r²SCAN gives Mg6GaO8 [No. 225] (remark: metallic, and in good metals electrons carry most of the heat) a Pugh ratio (K/G) of 1.52, a longitudinal wave velocity of 8.49 km/s, a shear wave velocity of 5.03 km/s, an average speed of sound of 5.57 km/s, a Debye temperature of 773 K and a minimal lattice thermal conductivity (k_min) of 2.2 W/m-K.
r²SCAN gives V6RhIr [No. 200] (remark: metallic, and in good metals electrons carry most of the heat) a Pugh ratio (K/G) of 1.96, a longitudinal wave velocity of 6.66 km/s, a shear wave velocity of 3.67 km/s, an average speed of sound of 4.09 km/s, a Debye temperature of 512 K and a minimal lattice thermal conductivity (k_min) of 1.4 W/m-K.
r2SCAN+rVV10 gives NbS2Br2 [No. 2] a Pugh ratio (K/G) of 1.71, a longitudinal wave velocity of 3.33 km/s, a shear wave velocity of 1.91 km/s, an average speed of sound of 2.12 km/s, a Debye temperature of 217 K and a minimal lattice thermal conductivity (k_min) of 0.47 W/m-K.
r2SCAN+U predicts that Ca(VO)2(PO4)2·4H2O [No. 1] has a Pugh ratio (K/G) of 2.08, a longitudinal wave velocity of 6.88 km/s, a shear wave velocity of 3.72 km/s, an average speed of sound of 4.15 km/s, a Debye temperature of 587 K and a minimal lattice thermal conductivity (k_min) of 1.8 W/m-K.
r²SCAN gives Mg4N2S [No. 63] a Pugh ratio (K/G) of 1.71, a longitudinal wave velocity of 8.08 km/s, a shear wave velocity of 4.63 km/s, an average speed of sound of 5.15 km/s, a Debye temperature of 647 K and a minimal lattice thermal conductivity (k_min) of 1.7 W/m-K.
r2SCAN+U gives Ba2FePtO6 [No. 225] (remark: metallic, and in good metals electrons carry most of the heat) a Pugh ratio (K/G) of 1.93, a longitudinal wave velocity of 5.90 km/s, a shear wave velocity of 3.27 km/s, an average speed of sound of 3.64 km/s, a Debye temperature of 460 K and a minimal lattice thermal conductivity (k_min) of 1.2 W/m-K.
r2SCAN+rVV10 gives Ba2SnSb2 [No. 71] (remark: metallic, and in good metals electrons carry most of the heat) a Pugh ratio (K/G) of 1.79, a longitudinal wave velocity of 3.37 km/s, a shear wave velocity of 1.91 km/s, an average speed of sound of 2.12 km/s, a Debye temperature of 192 K and a minimal lattice thermal conductivity (k_min) of 0.37 W/m-K.
r²SCAN gives Pt2RhSb [No. 123] (remark: metallic, and in good metals electrons carry most of the heat) a Pugh ratio (K/G) of 3.94, a longitudinal wave velocity of 4.26 km/s, a shear wave velocity of 1.85 km/s, an average speed of sound of 2.09 km/s, a Debye temperature of 247 K and a minimal lattice thermal conductivity (k_min) of 0.70 W/m-K.
r²SCAN predicts that La4Co3C5 [C2/m] (remark: metallic, and in good metals electrons carry most of the heat) has a Pugh ratio (K/G) of 2.99, a longitudinal wave velocity of 4.54 km/s, a shear wave velocity of 2.18 km/s, an average speed of sound of 2.46 km/s, a Debye temperature of 284 K and a minimal lattice thermal conductivity (k_min) of 0.75 W/m-K.
r²SCAN predicts that Th2SbN2 [I4/mmm] (remark: metallic, and in good metals electrons carry most of the heat) has a Pugh ratio (K/G) of 2.06, a longitudinal wave velocity of 3.76 km/s, a shear wave velocity of 2.04 km/s, an average speed of sound of 2.28 km/s, a Debye temperature of 239 K and a minimal lattice thermal conductivity (k_min) of 0.54 W/m-K.
r²SCAN predicts that NaTmGeO4 [Pnma] has a Pugh ratio (K/G) of 1.92, a longitudinal wave velocity of 5.48 km/s, a shear wave velocity of 3.04 km/s, an average speed of sound of 3.38 km/s, a Debye temperature of 424 K and a minimal lattice thermal conductivity (k_min) of 1.1 W/m-K.
r2SCAN+U gives MgVP2O7 [No. 5] a Pugh ratio (K/G) of 1.86, a longitudinal wave velocity of 8.10 km/s, a shear wave velocity of 4.54 km/s, an average speed of sound of 5.05 km/s, a Debye temperature of 677 K and a minimal lattice thermal conductivity (k_min) of 1.9 W/m-K.